NbPd12Ga3 (P4/mmm, #123) by r²SCAN → orbital-resolved DOS at E_F for Nb 4d (eV⁻¹ per Nb atom) 0.51, orbital-resolved DOS at E_F for Pd 4d (eV⁻¹ per Pd atom) 0.53, orbital-resolved DOS at E_F for Ga 4s (eV⁻¹ per Ga atom) 0.14, orbital-resolved DOS at E_F for Ga 4p (eV⁻¹ per Ga atom) 0.18
TeSeF (P-1, #2) by r2SCAN+rVV10 → orbital-resolved DOS at E_F for Te 5s (eV⁻¹ per Te atom) 0.003, orbital-resolved DOS at E_F for Te 5p (eV⁻¹ per Te atom) 0.087, orbital-resolved DOS at E_F for Se 4p (eV⁻¹ per Se atom) 0.018, orbital-resolved DOS at E_F for F 2p (eV⁻¹ per F atom) 0.005
Ni3Cr2Ti(PO4)6 (R3) by r2SCAN+U → orbital-resolved DOS at E_F for Ni 3d (eV⁻¹ per Ni atom) 0.44, orbital-resolved DOS at E_F for Cr 3d (eV⁻¹ per Cr atom) 0.096, orbital-resolved DOS at E_F for Ti 3d (eV⁻¹ per Ti atom) 0.017, orbital-resolved DOS at E_F for P 3p (eV⁻¹ per P atom) 0.010, orbital-resolved DOS at E_F for O 2p (eV⁻¹ per O atom) 0.28
cubic Laves phase YbFe2 by r²SCAN → orbital-resolved DOS at E_F for Yb 5d (eV⁻¹ per Yb atom) 0.64, orbital-resolved DOS at E_F for Yb 4f (eV⁻¹ per Yb atom) 0.67, orbital-resolved DOS at E_F for Fe 3d (eV⁻¹ per Fe atom) 0.64
Ni2Rh5Pt2 (C2/m, #12) by r²SCAN → orbital-resolved DOS at E_F for Ni 3d (eV⁻¹ per Ni atom) 0.90, orbital-resolved DOS at E_F for Rh 4d (eV⁻¹ per Rh atom) 1.17, orbital-resolved DOS at E_F for Pt 5d (eV⁻¹ per Pt atom) 0.67
Ni3Sn4 (C2/m) by r²SCAN → orbital-resolved DOS at E_F for Ni 3d (eV⁻¹ per Ni atom) 0.39, orbital-resolved DOS at E_F for Sn 5s (eV⁻¹ per Sn atom) 0.057, orbital-resolved DOS at E_F for Sn 5p (eV⁻¹ per Sn atom) 0.29
Ba2Sn2Sb2P (C2/m, #12) by r2SCAN+rVV10 → orbital-resolved DOS at E_F for Ba 5d (eV⁻¹ per Ba atom) 0.11, orbital-resolved DOS at E_F for Sn 5s (eV⁻¹ per Sn atom) 0.083, orbital-resolved DOS at E_F for Sn 5p (eV⁻¹ per Sn atom) 0.15, orbital-resolved DOS at E_F for Sb 5s (eV⁻¹ per Sb atom) 0.009, orbital-resolved DOS at E_F for Sb 5p (eV⁻¹ per Sb atom) 0.44, orbital-resolved DOS at E_F for P 3p (eV⁻¹ per P atom) 0.23
EuYTl2 (P4/mmm, #123) by r²SCAN → orbital-resolved DOS at E_F for Eu 5d (eV⁻¹ per Eu atom) 0.56, orbital-resolved DOS at E_F for Eu 4f (eV⁻¹ per Eu atom) 0.24, orbital-resolved DOS at E_F for Y 4d (eV⁻¹ per Y atom) 0.74, orbital-resolved DOS at E_F for Tl 6s (eV⁻¹ per Tl atom) 0.045, orbital-resolved DOS at E_F for Tl 6p (eV⁻¹ per Tl atom) 0.38
CaYCu2 (Fm-3m, #225) by r²SCAN → orbital-resolved DOS at E_F for Ca 3d (eV⁻¹ per Ca atom) 0.53, orbital-resolved DOS at E_F for Y 4d (eV⁻¹ per Y atom) 1.08, orbital-resolved DOS at E_F for Cu 3d (eV⁻¹ per Cu atom) 0.10
cubic Laves phase DyMn2 by r²SCAN → orbital-resolved DOS at E_F for Dy 5d (eV⁻¹ per Dy atom) 0.63, orbital-resolved DOS at E_F for Mn 3d (eV⁻¹ per Mn atom) 0.48
Rh5AuZn6 (Immm, #71) by r²SCAN → orbital-resolved DOS at E_F for Rh 4d (eV⁻¹ per Rh atom) 0.63, orbital-resolved DOS at E_F for Au 5d (eV⁻¹ per Au atom) 0.097, orbital-resolved DOS at E_F for Zn 3d (eV⁻¹ per Zn atom) 0.015
ordered Ta0.5Nb0.5Mn2 (P-3m1, #164) by r²SCAN → orbital-resolved DOS at E_F for Ta 5d (eV⁻¹ per Ta atom) 0.93, orbital-resolved DOS at E_F for Nb 4d (eV⁻¹ per Nb atom) 0.97, orbital-resolved DOS at E_F for Mn 3d (eV⁻¹ per Mn atom) 0.52
Hf5In3P (P6_3/mcm, #193) by r²SCAN → orbital-resolved DOS at E_F for Hf 5d (eV⁻¹ per Hf atom) 0.75, orbital-resolved DOS at E_F for In 5s (eV⁻¹ per In atom) 0.006, orbital-resolved DOS at E_F for In 5p (eV⁻¹ per In atom) 0.15, orbital-resolved DOS at E_F for P 3p (eV⁻¹ per P atom) 0.15
HfNbNi2Si4 (P4mm, #99) by r²SCAN → orbital-resolved DOS at E_F for Hf 5d (eV⁻¹ per Hf atom) 0.59, orbital-resolved DOS at E_F for Nb 4d (eV⁻¹ per Nb atom) 0.48, orbital-resolved DOS at E_F for Ni 3d (eV⁻¹ per Ni atom) 0.39, orbital-resolved DOS at E_F for Si 3p (eV⁻¹ per Si atom) 0.14
Y3MgIr8 (R3m) by r²SCAN → orbital-resolved DOS at E_F for Y 4d (eV⁻¹ per Y atom) 0.53, orbital-resolved DOS at E_F for Ir 5d (eV⁻¹ per Ir atom) 0.91
KBeMnSe3 (Cmcm, #63) by r²SCAN → orbital-resolved DOS at E_F for Mn 3d (eV⁻¹ per Mn atom) 0.44, orbital-resolved DOS at E_F for Se 4p (eV⁻¹ per Se atom) 0.35
LaY2Se3 (P-3m1) by r2SCAN+rVV10 → orbital-resolved DOS at E_F for La 5d (eV⁻¹ per La atom) 0.88, orbital-resolved DOS at E_F for La 4f (eV⁻¹ per La atom) 0.24, orbital-resolved DOS at E_F for Y 4d (eV⁻¹ per Y atom) 0.78, orbital-resolved DOS at E_F for Se 4p (eV⁻¹ per Se atom) 0.074
Ti6BeSb2 (P-62m) by r²SCAN → orbital-resolved DOS at E_F for Ti 3d (eV⁻¹ per Ti atom) 0.82, orbital-resolved DOS at E_F for Sb 5s (eV⁻¹ per Sb atom) 0.003, orbital-resolved DOS at E_F for Sb 5p (eV⁻¹ per Sb atom) 0.054
Sr2Pd3PtZn4 (P-4m2, #115) by r²SCAN → orbital-resolved DOS at E_F for Sr 4d (eV⁻¹ per Sr atom) 0.27, orbital-resolved DOS at E_F for Pd 4d (eV⁻¹ per Pd atom) 0.10, orbital-resolved DOS at E_F for Pt 5d (eV⁻¹ per Pt atom) 0.12, orbital-resolved DOS at E_F for Zn 3d (eV⁻¹ per Zn atom) 0.005
KTl2NpCl8 (P2/m, #10) by r2SCAN+rVV10 → orbital-resolved DOS at E_F for Tl 6s (eV⁻¹ per Tl atom) 0.18, orbital-resolved DOS at E_F for Tl 6p (eV⁻¹ per Tl atom) 0.013, orbital-resolved DOS at E_F for Np 6d (eV⁻¹ per Np atom) 0.016, orbital-resolved DOS at E_F for Np 5f (eV⁻¹ per Np atom) 0.073, orbital-resolved DOS at E_F for Cl 3p (eV⁻¹ per Cl atom) 0.068
ZrIr4Ga3 (P4/mmm, #123) by r²SCAN → orbital-resolved DOS at E_F for Zr 4d (eV⁻¹ per Zr atom) 0.31, orbital-resolved DOS at E_F for Ir 5d (eV⁻¹ per Ir atom) 0.30, orbital-resolved DOS at E_F for Ga 4s (eV⁻¹ per Ga atom) 0.046, orbital-resolved DOS at E_F for Ga 4p (eV⁻¹ per Ga atom) 0.14
NbCoAl (Amm2, #38) by r²SCAN → orbital-resolved DOS at E_F for Nb 4d (eV⁻¹ per Nb atom) 0.91, orbital-resolved DOS at E_F for Co 3d (eV⁻¹ per Co atom) 1.08, orbital-resolved DOS at E_F for Al 3p (eV⁻¹ per Al atom) 0.19
Y2Al3Si2 (C2/m, #12) by r²SCAN → orbital-resolved DOS at E_F for Y 4d (eV⁻¹ per Y atom) 0.44, orbital-resolved DOS at E_F for Al 3p (eV⁻¹ per Al atom) 0.16, orbital-resolved DOS at E_F for Si 3p (eV⁻¹ per Si atom) 0.15
Ca2ScPd2 (P4/mbm, #127) by r²SCAN → orbital-resolved DOS at E_F for Ca 3d (eV⁻¹ per Ca atom) 0.39, orbital-resolved DOS at E_F for Sc 3d (eV⁻¹ per Sc atom) 1.09, orbital-resolved DOS at E_F for Pd 4d (eV⁻¹ per Pd atom) 0.12